First-principles data

Crystal & Space group & Theory & Calculated minimum direct gap minus fundamental gap from G0W0, excluding exciton binding [eV] \\
\hline
double perovskite barium zinc tungstate & - & G0W0@r2SCAN & 0.06 \\
C2 Ca1 Hg1 O6 & R$\bar{3}$, No. 148 & G0W0@r2SCAN & 0.85 \\